With r2SCAN, we obtain for TaNbAu2 intermetallic [P4mm] a shear modulus of 31 GPa and a modulus of elasticity of 89 GPa.

With r2SCAN, we obtain for Tutton salt Tl2Zn(SeO4)2·6H2O a shear modulus of 8.8 GPa, a modulus of elasticity of 23.9 GPa, a Poisson ratio of 0.35, a crystallographic density D_x of 4.06 g/cc, a hydrostatic bulk modulus of 26.4 GPa and a universal anisotropy factor A_U of 1.0.

Calculations on the calcium magnesium iridium oxide Ca2MgIrO6 [P21/c] with r2SCAN yield a shear modulus of 78.4 GPa, a modulus of elasticity of 200 GPa, a Poisson ratio of 0.27, a crystallographic density D_x of 5.69 g/cc, a hydrostatic bulk modulus of 148 GPa and a universal anisotropy factor A_U of 0.07.

Calculations on HfTiFe2 [P4/mmm] with r2SCAN yield a shear modulus of 106 GPa, a modulus of elasticity of 268 GPa, a Poisson ratio of 0.27, a crystallographic density D_x of 10 g/cc, a hydrostatic bulk modulus of 191 GPa and a universal anisotropy factor A_U of 0.38.

With r2SCAN, we obtain for Sc4Se5S [C2/m] a shear modulus of 31.8 GPa, a modulus of elasticity of 79.2 GPa, a Poisson ratio of 0.24, a crystallographic density D_x of 4.23 g/cc, a hydrostatic bulk modulus of 50.1 GPa and a universal anisotropy factor A_U of 0.40.

Calculations on C2H3KS3 [P21/c] with r2SCAN+rVV10 yield a shear modulus of 6.3 GPa, a modulus of elasticity of 16.0 GPa, a Poisson ratio of 0.28, a crystallographic density D_x of 1.72 g/cc, a hydrostatic bulk modulus of 12.0 GPa and a universal anisotropy factor A_U of 0.52.

Calculations on the yttrium titanium antimonide YTiSb [P4/nmm] with r2SCAN yield a shear modulus of 51.0 GPa, a modulus of elasticity of 128 GPa, a Poisson ratio of 0.26, a crystallographic density D_x of 6.11 g/cc, a hydrostatic bulk modulus of 88.0 GPa and a universal anisotropy factor A_U of 0.93.

Calculations on BaCu2SnSeS3 [P1] with r2SCAN+rVV10 yield a shear modulus of 19.2 GPa, a modulus of elasticity of 50.0 GPa, a Poisson ratio of 0.30, a crystallographic density D_x of 4.78 g/cc, a hydrostatic bulk modulus of 38.5 GPa and a universal anisotropy factor A_U of 0.86.